Computed values

titanium monoselenide in P63/mmc / PET-OMAD-S (machine-learned potential) / unit cell volume 65.91 Å³ / number of formula units Z 2
NiZrO3 (nickel zirconium oxide) in R-3 / PET-OMat-S (machine-learned potential) / unit cell volume (hexagonal axes) 350.2 Å³ / number of atoms in the cell 30 / volume per atom 11.67 Å³
Cd3HgS3Se in Amm2 / MACE-MPA-0 (machine-learned potential) / unit cell volume 439.2 Å³ / number of formula units Z 2
InGa2Sn in P4/mmm / DFT-r2SCAN / unit cell volume 89.96 Å³ / number of atoms in the cell 4
As2GaIn2P in Cm / PET-OMat-S (machine-learned potential) / conventional cell volume (Z = 2) 318.2 Å³ / volume per atom 26.51 Å³
Li2MgF4 (lithium magnesium fluoride) in P4122 / DFT-r2SCAN / conventional cell volume 279.7 Å³ / number of atoms in the cell 28
Y3N2 (yttrium nitride) in R-3m / DFT-r2SCAN / conventional cell volume (hexagonal axes, 15 atoms) 277.8 Å³
Li4OI2 in I4/mmm / r2SCAN+rVV10 / conventional cell volume 256.1 Å³ / number of atoms in the cell 14
RbNaIn2Br6 (rubidium sodium indium bromide) in R3 / r2SCAN+rVV10 / unit cell volume (hexagonal axes) 1029 Å³ / number of atoms in the cell 30
Co-Pt-Ni compound Co3PtNi3 in P63/m / EAM (force field) / unit-cell volume (Z = 2) 158.2 Å³
Mg2PbN (magnesium lead nitride) in P63/mmc / DFT-r2SCAN / cell volume 140.0 Å³ / number of atoms in the cell 8
MgAlGaSnAs4 in I-4 / DFT-r2SCAN / unit-cell volume 401.6 Å³ / number of formula units Z 2
zinc(II) selenide in Cmc21 / DFT-PBE / cell volume V 188.5 Å³ / number of formula units Z 4
distorted rutile molybdenum dioxide / r2SCAN+rVV10 / volume of the unit cell 130.6 Å³ / number of formula units Z 4
AlIn3Sb2As2 in Cmm2 / MACE-MPA-0 (machine-learned potential) / cell volume (16 atoms) 498.2 Å³
Mo6AlGe in Pm-3 / r2SCAN+SOC / cell volume V 120.6 Å³ / number of atoms in the cell 8 / volume per atom 15.07 Å³
CaGeP2 in I-42d / r2SCAN+rVV10 / volume of the unit cell (16 atoms) 362.6 Å³ / volume per atom 22.66 Å³
V-Ir compound V8Ir in I4/mmm / DFT-HSE06 / conventional cell volume 234.4 Å³ / number of atoms in the cell 18
K2CrRh2S6 (potassium chromium rhodium sulfide) in C2/m / DFT-r2SCAN / volume of the conventional unit cell 474.3 Å³ / number of atoms in the cell 22 / volume per atom 21.56 Å³
LiAuS in Fddd / DFT-PBE / unit-cell volume (48 atoms) 934.6 Å³
CrRuO4 in P2/c / PBE+U / volume of the conventional unit cell 124.3 Å³ / number of atoms in the cell 12
alpha-aluminum / DFT-PBE / volume of the conventional unit cell 65.72 Å³ / number of atoms in the cell 4
Ni-Pt compound NiPt2 in Fm-3m / revPBE / unit cell volume (12 atoms) 194.8 Å³ / volume per atom 16.24 Å³
RhPd15Bi4 in P4/mmm / DFT-r2SCAN / cell volume V (20 atoms) 334.8 Å³